Calculated properties

Q: What does r²SCAN+rVV10 give for AlSe (space group C2/m)?
A: The 3p-projected electron count per Al site in the occupied bands is 1.7, the 4p-projected electron count per Se site in the occupied bands is 4.5 and the centre of gravity of the occupied Se 4p states with respect to the top of the valence band is -3.33 eV.

Q: What does r2SCAN give for Na4BaPd3F12 (space group Im-3, #204)?
A: The 5p-projected electron count per Ba site in the occupied bands is 5.9, the centre of gravity of the occupied Ba 5p states with respect to the top of the valence band is -11.49 eV, the 4d-projected electron count per Pd site in the occupied bands is 8.4, the centre of gravity of the occupied Pd 4d states with respect to the top of the valence band is -1.22 eV, the 2p-projected electron count per F site in the occupied bands is 5.7 and the centre of gravity of the occupied F 2p states with respect to the top of the valence band is -4.11 eV.